First-principles data

La3Rh2Ga4 in C2/m by r²SCAN -> interband ε2 (3 eV) 12, interband ε2 (5 eV) 7.4
C8H12CaN2O8 in P21/c by r2SCAN+rVV10 -> shear modulus 15.7 GPa, Young's modulus 40.6 GPa, Poisson ratio 0.30, density 1.87 g/cm³, hydrostatic bulk modulus 31.8 GPa, universal anisotropy index 1.5
In(SeO3)(OH) in P-1, Ni-for-In substitution, site 2i at 0.11 0.02 0.19 by r2SCAN with HSE06 band edges (remark: further charges may be stable) -> transition level above valence band (+1/0) 1.07 eV, transition level below conduction band (+1/0) 4.09 eV, transition level above valence band (0/-1) 1.73 eV, transition level below conduction band (0/-1) 3.44 eV
RbCr2Cl6 in P-31m by r2SCAN+U+rVV10 -> other spins edge below the valence band top 2.82 eV, other spins edge above the conduction band bottom 2.15 eV